First-principles data

r2SCAN predicts that MgNiPdIn in No. 216 has a minimum magnesium–nickel bond distance d_min of 2.72 angstrom, a minimum magnesium–palladium bond distance d_min of 2.72 angstrom and a minimum nickel–indium bond distance d_min of 2.72 angstrom. r2SCAN gives Ta3CP in No. 63 a minimum tantalum–carbon bond distance d_min of 2.12 angstrom and a minimum tantalum–phosphorus bond distance d_min of 2.48 angstrom. r2SCAN predicts that Ba2Pt4InGa3 in No. 115 has a minimum platinum–gallium bond distance d_min of 2.57 angstrom, a minimum platinum–indium bond distance d_min of 2.70 angstrom and a minimum barium–platinum bond distance d_min of 3.40 angstrom. r2SCAN gives Zr6Ni16Al7 in Fm-3m a minimum nickel–aluminum bond distance d_min of 2.37 angstrom and a minimum zirconium–nickel bond distance d_min of 2.81 angstrom. r2SCAN predicts that Pa2CH2 in P-3m1 has a minimum protactinium–hydrogen bond distance d_min of 2.30 angstrom and a minimum protactinium–carbon bond distance d_min of 2.50 angstrom. r2SCAN gives YGa5Al in P4/mmm a minimum gallium–aluminum bond distance d_min of 2.67 angstrom and a minimum yttrium–gallium bond distance d_min of 2.89 angstrom. r2SCAN gives MgGaAl in No. 62 a minimum gallium–aluminum bond distance d_min of 2.59 angstrom and a minimum magnesium–gallium bond distance d_min of 2.79 angstrom. r2SCAN+rVV10 predicts that MgZnSe2 in No. 115 has a minimum zinc–selenium bond distance d_min of 2.46 angstrom and a minimum magnesium–selenium bond distance d_min of 2.55 angstrom. r2SCAN predicts that Pt8Al2Sb in No. 12 has a minimum platinum–aluminum bond distance d_min of 2.55 angstrom and a minimum platinum–antimony bond distance d_min of 2.59 angstrom. r2SCAN gives La2Pt8Sb in Amm2 a minimum platinum–antimony bond distance d_min of 2.45 angstrom, a smallest platinum–platinum separation d_min of 2.67 angstrom and a minimum lanthanum–platinum bond distance d_min of 3.02 angstrom. r2SCAN predicts that europium tantalate (EuTaO4) in No. 15 has a minimum tantalum–oxygen bond distance d_min of 1.86 angstrom and a minimum europium–oxygen bond distance d_min of 2.35 angstrom. r2SCAN gives MoGa3 in C2/m a minimum molybdenum–gallium bond distance d_min of 2.56 angstrom and a smallest gallium–gallium separation d_min of 2.58 angstrom. r2SCAN predicts that Ti5Mn3 in No. 123 has a minimum titanium–manganese bond distance d_min of 2.53 angstrom. r2SCAN predicts that PtAu4Zn5 in No. 123 has a minimum platinum–zinc bond distance d_min of 2.64 angstrom and a minimum gold–zinc bond distance d_min of 2.73 angstrom. r2SCAN predicts that Ti3Cu4In in No. 123 has a minimum copper–indium bond distance d_min of 2.68 angstrom and a minimum titanium–copper bond distance d_min of 2.68 angstrom. r2SCAN predicts that YbFe5P3 in No. 62 has a minimum iron–phosphorus bond distance d_min of 2.27 angstrom and a minimum ytterbium–phosphorus bond distance d_min of 2.79 angstrom. r2SCAN predicts that WCr2Ga in No. 123 has a minimum tungsten–chromium bond distance d_min of 2.60 angstrom and a minimum chromium–gallium bond distance d_min of 2.63 angstrom. r2SCAN predicts that SmZn5 in No. 191 has a smallest zinc–zinc separation d_min of 2.58 angstrom and a minimum samarium–zinc bond distance d_min of 3.07 angstrom. r2SCAN+rVV10 gives CsLiNd2Se4 in No. 63 a minimum lithium–selenium bond distance d_min of 2.51 angstrom, a minimum neodymium–selenium bond distance d_min of 2.93 angstrom and a minimum cesium–selenium bond distance d_min of 3.52 angstrom. r2SCAN+rVV10 predicts that CuAs10 in P-1 has a minimum copper–arsenic bond distance d_min of 2.36 angstrom and a smallest arsenic–arsenic separation d_min of 2.40 angstrom. r2SCAN predicts that HfMoGa6 in P4/mmm has a smallest gallium–gallium separation d_min of 2.69 angstrom, a minimum hafnium–gallium bond distance d_min of 2.69 angstrom and a minimum molybdenum–gallium bond distance d_min of 2.69 angstrom. r2SCAN predicts that SrCa3Ag in No. 11 has a minimum calcium–silver bond distance d_min of 3.05 angstrom and a minimum strontium–silver bond distance d_min of 3.32 angstrom. r2SCAN gives Rb4CePa3O12 in No. 229 a minimum protactinium–oxygen bond distance d_min of 2.13 angstrom, a minimum cerium–oxygen bond distance d_min of 2.26 angstrom and a minimum rubidium–oxygen bond distance d_min of 3.10 angstrom. r2SCAN gives CsCe2(PO4)3 in No. 167 a minimum phosphorus–oxygen bond distance d_min of 1.54 angstrom, a minimum cerium–oxygen bond distance d_min of 2.24 angstrom and a minimum cesium–oxygen bond distance d_min of 3.17 angstrom.